DFT results

[DFT-PBEsol] Ni3IrPt4 (space group I4/mmm): unit cell volume = 213.5 Å³, number of formula units Z = 2
[BEEF-vdW] NbTaAl2 (space group Cmmm): unit-cell volume = 134.7 Å³, number of atoms in the cell = 8